1. LiBiC2O6 (Pmc2_1): DFT-r2SCAN density 4.61 g/cm³, energy above competing phases 14 meV/atom, cohesive energy 5.21 eV/atom
2. Ag2CdSnSe4 (I-42m): DFT-PBEsol density 5.811 g/cm³, mean distance to the nearest neighbour 2.591 Å, lattice constant a 5.986 Å, lattice constant c 12.16 Å, mean distance from the Ag site to its 4 nearest neighbours 2.594 Å [lab value: Ag2CdSnSe4 (orthorhombic, Cmc21): density = 5.821 g/cm³ (calculated from X-ray cell)]
3. CsFeC3N3 (R3m): DFT-PBEsol density 3.67 g/cm³
4. Pd2AgRbO4 (I4/mmm): DFT-r2SCAN density 6.44 g/cm³, cohesive energy 3.45 eV/atom
5. NiMgSi (Ama2), no spin: DFT-r2SCAN density 4.62 g/cm³, cohesive energy 4.08 eV/atom, states at Fermi level 0.25 per eV per atom
6. AlRhWNb (P4mm): DFT-r2SCAN density 10.88 g/cm³, mean distance to the nearest neighbour 2.689 Å, lattice constant a 3.192 Å, lattice constant c 6.090 Å, mean distance from the W site to its 13 nearest neighbours 2.876 Å
7. VSnCsO4 (P3m1): DFT-r2SCAN density 3.74 g/cm³, energy above competing phases 13 meV/atom, cohesive energy 5.07 eV/atom
8. copper aluminum disulfide (CuAlS2) (R3m): DFT-r2SCAN density 3.87 g/cm³, cohesive energy 4.20 eV/atom [lab value: CuAlS2 (chalcopyrite, I-42d): density = 3.47 g/cm³]
9. NiCaSi (Imm2): DFT-r2SCAN density 4.07 g/cm³, energy above competing phases 125 meV/atom, cohesive energy 4.27 eV/atom, states at Fermi level 0.45 per eV per atom
10. Ga2Ir2Li5 (P-3m1): DFT-r2SCAN density 7.63 g/cm³, cohesive energy 3.48 eV/atom, states at Fermi level 0.23 per eV per atom
11. NiSmSb (P6_3/mmc): DFT-r2SCAN density 8.32 g/cm³, energy above competing phases 55 meV/atom, states at Fermi level 0.43 per eV per atom
12. SiGe (R-3m): DFT (LDA) density 4.004 g/cm³, mean distance to the nearest neighbour 2.360 Å, lattice constant a 3.897 Å, lattice constant c 19.06 Å, mean distance from the Ge site to its 4 nearest neighbours 2.398 Å
13. VLiNa2O4 (Pc): DFT-PBE density 2.56 g/cm³, energy above competing phases 0 meV/atom, cohesive energy 4.95 eV/atom
14. MnSbO4 (P21/c): r2SCAN+U density 5.92 g/cm³
15. SnBa3O5 (I4cm): r2SCAN+rVV10 density 6.16 g/cm³, cohesive energy 5.32 eV/atom
16. ordered ZrI1.5Br0.5 (Cm): r2SCAN+rVV10 density 5.80 g/cm³, energy above competing phases 21 meV/atom, cohesive energy 4.11 eV/atom